Simulation summary

At the r²SCAN+rVV10 and r²SCAN level, MgHg2Se3 [Imm2] shows a largest shear thickness coupling k2 of 3.7 %, a largest clamped film e31f of 0.44 C/m² and a largest harvesting figure of 1.5 GPa.

At the PBEsol+U level, BaEu2PtO5 [P-4b2, tetragonal] shows a largest shear thickness coupling k2 of 0.0 %, a largest clamped film e31f of 0.00 C/m² and a largest harvesting figure of 0 GPa.

At the r²SCAN+rVV10 and r²SCAN level, β-SeO2 [Pmc21] shows a largest shear thickness coupling k2 of 23.3 %, a largest clamped film e31f of 0.49 C/m² and a largest harvesting figure of 3.0 GPa.

According to r²SCAN+rVV10 and r²SCAN, Hg3Se2Cl2 [I2_13, cubic] has a largest shear thickness coupling k2 of 3.5 %, a largest clamped film e31f of 0.25 C/m² and a largest harvesting figure of 0.51 GPa.

According to r²SCAN, LiNbO3-type zinc metastannate has a largest shear thickness coupling k2 of 2.4 %, a largest clamped film e31f of 0.64 C/m² and a largest harvesting figure of 2.1 GPa.

According to r²SCAN+U and HSE06, MgMn2Si4O12 [C2, monoclinic] has a largest shear thickness coupling k2 of 1.0 %, a largest clamped film e31f of 0.34 C/m² and a largest harvesting figure of 1.7 GPa.

At the r²SCAN level, CdBeO2 [I-42d, tetragonal] shows a largest shear thickness coupling k2 of 10.7 %, a largest clamped film e31f of 1.39 C/m² and a largest harvesting figure of 14.8 GPa.

According to r²SCAN+rVV10 and r²SCAN, Ag2CdSiTeSe3 [Cm] has a largest shear thickness coupling k2 of 3.0 %, a largest clamped film e31f of 0.34 C/m² and a largest harvesting figure of 1.2 GPa.

At the r²SCAN level, GaAl7N8 [Cm, monoclinic] shows a largest shear thickness coupling k2 of 5.3 %, a largest clamped film e31f of 0.93 C/m² and a largest harvesting figure of 10.0 GPa.

According to r²SCAN+rVV10 and r²SCAN, cadmium diarsenide [I4_122, tetragonal] has a largest shear thickness coupling k2 of 0.4 %, a largest clamped film e31f of 0.22 C/m² and a largest harvesting figure of 0.3 GPa.

According to r²SCAN+rVV10 and r²SCAN, AgIn5Se8 [P-42m, tetragonal] has a largest shear thickness coupling k2 of 2.9 %, a largest clamped film e31f of 0.29 C/m² and a largest harvesting figure of 0.9 GPa.

At the r²SCAN level, ScSnO2F [P4mm, tetragonal] shows a largest shear thickness coupling k2 of 19.2 %, a largest clamped film e31f of 1.60 C/m² and a largest harvesting figure of 21.9 GPa.

At the r²SCAN level, Sr3Ga3Ge2SbO14 [P321] shows a largest shear thickness coupling k2 of 3.7 %, a largest clamped film e31f of 0.57 C/m² and a largest harvesting figure of 3.3 GPa.

At the r²SCAN+rVV10 and r²SCAN level, InAl2Sb3 [Cc, monoclinic] shows a largest shear thickness coupling k2 of 0.2 %, a largest clamped film e31f of 0.09 C/m² and a largest harvesting figure of 0.1 GPa.

At the r²SCAN level, La4NS3Cl3 [P63mc] shows a largest shear thickness coupling k2 of 0.9 %, a largest clamped film e31f of 0.28 C/m² and a largest harvesting figure of 0.56 GPa.

According to r²SCAN, thallium zinc phosphate [P2_1, monoclinic] has a largest shear thickness coupling k2 of 1.7 %, a largest clamped film e31f of 0.32 C/m² and a largest harvesting figure of 0.86 GPa.

According to r²SCAN, BaSi7P10 [P1] has a largest shear thickness coupling k2 of 1.2 %, a largest clamped film e31f of 0.28 C/m² and a largest harvesting figure of 0.7 GPa.

According to r²SCAN+U and HSE06, lithium chromium pyrophosphate [P2_1, monoclinic] has a largest shear thickness coupling k2 of 1.3 %, a largest clamped film e31f of 0.24 C/m² and a largest harvesting figure of 1.1 GPa.

According to r²SCAN+rVV10 and r²SCAN, CaYAsSe [R3m] has a largest shear thickness coupling k2 of 0.2 %, a largest clamped film e31f of 0.15 C/m² and a largest harvesting figure of 0.15 GPa.

According to r²SCAN+rVV10 and r²SCAN, SrAg2SnSe3S [P1] has a largest shear thickness coupling k2 of 3.6 %, a largest clamped film e31f of 0.44 C/m² and a largest harvesting figure of 1.2 GPa.

At the r²SCAN level, Cu2MgSiS4 [I-42m, tetragonal] shows a largest shear thickness coupling k2 of 1.8 %, a largest clamped film e31f of 0.31 C/m² and a largest harvesting figure of 1.3 GPa.

At the r²SCAN+rVV10 and r²SCAN level, MgAl2Te3Se [P1] shows a largest shear thickness coupling k2 of 1.1 %, a largest clamped film e31f of 0.17 C/m² and a largest harvesting figure of 0.36 GPa.